Calculated properties

InZr₃Sc (space group #63) | r²SCAN | convex hull distance ΔE_hull: 114 meV per atom | cohesive energy (E_coh): 4.85 eV per atom | DOS at the Fermi level: 1.08 per eV per atom | γ_bare: 12.70 mJ/(mol K²) | density: 6.27 g/cc
Zn₁₇MgLa (space group #160) | r²SCAN | convex hull distance ΔE_hull: 58 meV per atom | cohesive energy (E_coh): 1.77 eV per atom | DOS at the Fermi level: 0.22 per eV per atom | γ_bare: 9.7 mJ/(mol K²) | density: 7.04 g/cc
Cu₂NaRb₂Cl₆ (space group #12) | r2SCAN+rVV10 | convex hull distance ΔE_hull: 48 meV per atom | cohesive energy (E_coh): 3.26 eV per atom | DOS at the Fermi level: 0.51 per eV per atom | γ_bare: 13.3 mJ/(mol K²) | density: 3.00 g/cc
WTiSi (space group #107) | PBEsol+DMFT | Sommerfeld parameter γ: 3.447 mJ/(mol K²)
Pt₄Tm₃ (space group #148) | r²SCAN (remark: 4f levels left out) | convex hull distance ΔE_hull: 0.0 meV per atom | DOS at the Fermi level: 0.32 per eV per atom | γ_bare: 5.39 mJ/(mol K²) | density: 15.65 g/cc | formation enthalpy with spin-orbit coupling: -1.368 eV per atom
BiCoTi (space group #216) | r²SCAN | lattice vibrational entropy at 50 K: 9.0 J/(mol K) | lattice vibrational entropy at 100 K: 29.7 J/(mol K) | lattice vibrational entropy at 200 K: 67.8 J/(mol K) | lattice vibrational entropy at 298 K: 94.5 J/(mol K) | lattice vibrational entropy at 600 K: 144.9 J/(mol K) | lattice vibrational entropy at 1000 K: 182.7 J/(mol K)
SnBeAg₂Te₄ (space group #121) | r2SCAN+rVV10 | convex hull distance ΔE_hull: 59 meV per atom | cohesive energy (E_coh): 3.14 eV per atom | DOS at the Fermi level: 0.06 per eV per atom | γ_bare: 1.04 mJ/(mol K²) | density: 5.95 g/cc | formation enthalpy with spin-orbit coupling: -0.171 eV per atom
Ni₃Ir₃Zr₂ (space group #47) | PBEsol+DMFT | Sommerfeld parameter γ: 21.984 mJ/(mol K²)